Calculated properties

a-AlZrOx (Al:Zr = 61:39)
functional: DFT-r2SCAN
remark: a learned potential made the glass
static dielectric constant: 14.487

a-HfSiLaOx (Hf:Si:La = 52:33:15)
functional: DFT-r2SCAN
remark: a learned potential made the glass
static dielectric constant: 14.430

amorphous tantalum germanium oxide (Ge/(Ta+Ge) = 0.14)
functional: DFT-r2SCAN
remark: a learned potential made the glass
static dielectric constant: 16.133

a-Sn–Ge–Sb–Se (13 at.% Sn, 18 at.% Ge, 6 at.% Sb and 63 at.% Se)
functional: DFT-r2SCAN
remark: a learned potential made the glass
static dielectric constant: 14.8

amorphous Si88Li12 oxide
functional: DFT-r2SCAN
remark: a learned potential made the glass
static dielectric constant: 4.541

a-SiAlBLiOx (Si:Al:B:Li = 34:23:22:21)
functional: DFT-r2SCAN
remark: a learned potential made the glass
static dielectric constant: 5.852

a-HfSiLaOx (Hf:Si:La = 68:21:11)
functional: DFT-r2SCAN
remark: a learned potential made the glass
static dielectric constant: 17.068

amorphous zirconium titanium oxide (Zr0.67Ti0.33O2)
functional: DFT-r2SCAN
remark: a learned potential made the glass
static dielectric constant: 25.392